According to vdW-DF-cx, CsOH (caesium hydroxide) in Cmc2_1 has a volume per atom of 17.8 Å³/atom. According to r2SCAN+U, Bi2CoTiO6 in R3 has a volume per atom of 12.7 Å³/atom. At the r2SCAN level, AgSO4·H2O in P-1 shows a volume per atom of 11.2 Å³/atom. At the r2SCAN level, Ca2Mg6Zn in C2/m shows a volume per atom of 25.5 Å³/atom.